Within LDA, Ba2PbP2 (P-4m2, #115) is found to have a unit cell volume of 157.1 Å³, a number of formula units Z of 1 and a volume per atom of 31.42 Å³.